Simulation summary

monoclinic PtTe6V2 in C2/m, No. 12 was studied in LDA, where its average DOS within approximately ±0.2 eV of the Fermi level equals 0.714 states/eV per atom.
Within PBEsol+SOC, Pr2SeH4 in R-3m is found to have an average DOS within approximately ±0.2 eV of the Fermi level of 1.982 states/eV per atom, a maximum local spin moment of 1.813 μ_B and a maximum absolute m_orb over all atomic sites of 1.353 μ_B.
Within PBEsol, tetragonal Al2MoNi in P4mm, No. 99 is found to have an average DOS within approximately ±0.2 eV of the Fermi level of 0.513 states/eV per atom, a mean carrier speed at the Fermi energy of 4.230 10⁵ m/s, a ħω_p (directional average) of 4.558 eV, a free-carrier plasma energy in the ab plane of 4.896 eV, an ω_p ∥ c of 3.792 eV and a product of resistivity and electron mean free path, averaged over directions of 11.87 10⁻¹⁶ Ω m².
Within r²SCAN, orthorhombic AgAuRuV in Pmmm, No. 47 (remark: doubtful) is found to have an average DOS within approximately ±0.2 eV of the Fermi level of 0.471 states/eV per atom, a mean carrier speed at the Fermi energy of 3.232 10⁵ m/s, a spin polarization around the Fermi energy of 78.13 % and a maximum local spin moment of 2.010 μ_B.
monoclinic F2PtS2 in C2/m, No. 12 was studied in optB88-vdW, where its average DOS within approximately ±0.2 eV of the Fermi level equals 0.482 states/eV per atom.
tetragonal AsMnSrZn in P4/nmm, No. 129 was studied in PBEsol, where its average DOS within approximately ±0.2 eV of the Fermi level equals 0.572 states/eV per atom, its spin polarization around the Fermi energy equals -12.53 %, its Voigt–Reuss–Hill shear modulus equals 19.99 GPa, its Young's modulus (Voigt–Reuss–Hill average) equals 53.74 GPa, its C11 equals 94.97 GPa and its C12 equals 48.17 GPa.
tetragonal Ge2NiPd2W in P-4m2, No. 115 was studied in rSCAN, where its average DOS within approximately ±0.2 eV of the Fermi level equals 0.956 states/eV per atom.
HfNbCu in P4/nmm (on the lattice of HfMoCu) was studied in r²SCAN, where its average DOS within approximately ±0.2 eV of the Fermi level equals 0.726 states/eV per atom.
Within r2SCAN-L, hexagonal InSb2Ti6 in P-62m, No. 189 is found to have an average DOS within approximately ±0.2 eV of the Fermi level of 0.578 states/eV per atom.
orthorhombic BaGeInSi2 in Imm2, No. 44 (cell parameters taken from BaInGa2Ge) was studied in r²SCAN, where its average DOS within approximately ±0.2 eV of the Fermi level equals 0.440 states/eV per atom, its ħω_p (directional average) equals 4.220 eV and its product of resistivity and electron mean free path, averaged over directions equals 17.80 10⁻¹⁶ Ω m².
Within PBEsol, rhombohedral CNNbZr in R3m, No. 160 is found to have an average DOS within approximately ±0.2 eV of the Fermi level of 0.333 states/eV per atom and a mean carrier speed at the Fermi energy of 6.683 10⁵ m/s.
Within PBEsol, rhombohedral F6InNi in R-3, No. 148 is found to have an average DOS within approximately ±0.2 eV of the Fermi level of 0.468 states/eV per atom, a spin polarization around the Fermi energy of 99.99 % and a maximum local spin moment of 0.795 μ_B.
tetragonal AgPt5 in P4/mmm, No. 123 (biaxial ε_∥ = +1.6%, (100) plane) was studied in HSE06, where its average DOS within approximately ±0.2 eV of the Fermi level equals 0.903 states/eV per atom, its total energy per atom referenced to zero strain equals 7.520 meV atom⁻¹ and its avg. in-plane stress (+ = tension) equals 4.599 GPa.
Within PBEsol+SOC, Ho2SbO2 in I4/mmm is found to have an average DOS within approximately ±0.2 eV of the Fermi level of 1.497 states/eV per atom, a maximum local spin moment of 3.632 μ_B and a maximum absolute m_orb over all atomic sites of 3.763 μ_B.
tetragonal GeLaRu2Si in I4mm, No. 107 was studied in PBEsol+SOC, where its average DOS within approximately ±0.2 eV of the Fermi level equals 0.456 states/eV per atom.
Within LDA, a (100)-oriented surface of tetragonal AlCo2Ti2 in P4/mbm, No. 127 (film 6.8 angstroms in thickness) is found to have an average DOS within approximately ±0.2 eV of the Fermi level of 1.075 states/eV per atom.
Within LDA, hexagonal CaIrO3 (calcium iridate) in P6322, No. 182 (under 6 GPa) is found to have an average DOS within approximately ±0.2 eV of the Fermi level of 0.506 states/eV per atom.
Within HSE06, the (10-11) surface of AlB2-type TiB2 in P6/mmm (8.1 Å film) is found to have an average DOS within approximately ±0.2 eV of the Fermi level of 0.140 states/eV per atom.
Within r²SCAN, hexagonal CoFePb in P63/mmc, No. 194 is found to have an average DOS within approximately ±0.2 eV of the Fermi level of 0.540 states/eV per atom, a spin polarization around the Fermi energy of -41.84 % and a maximum local spin moment of 3.051 μ_B.
tetragonal SiTaZr in I4/mmm, No. 139 was studied in r²SCAN, where its average DOS within approximately ±0.2 eV of the Fermi level equals 0.457 states/eV per atom.
tetragonal AuCuSn in I4/mmm, No. 139 (biaxial ε_∥ = +1.5%, (001) plane) was studied in LDA, where its average DOS within approximately ±0.2 eV of the Fermi level equals 0.290 states/eV per atom and its avg. in-plane stress (+ = tension) equals 1.504 GPa.
Within WC, Sr2Pt3LiBi4 in P-4m2 is found to have an average DOS within approximately ±0.2 eV of the Fermi level of 0.387 states/eV per atom.
Within r²SCAN, trigonal CoInNi2Sb in P3m1, No. 156 is found to have an average DOS within approximately ±0.2 eV of the Fermi level of 0.731 states/eV per atom, a ħω_p (directional average) of 4.634 eV, a free-carrier plasma energy in the ab plane of 5.350 eV, an ω_p ∥ c of 2.680 eV, a product of resistivity and electron mean free path, averaged over directions of 9.784 10⁻¹⁶ Ω m² and a bulk resistivity × MFP, basal plane of 7.457 10⁻¹⁶ Ω m².
Within PBEsol, trigonal F6Li2W in P312, No. 149 is found to have an average DOS within approximately ±0.2 eV of the Fermi level of 1.603 states/eV per atom.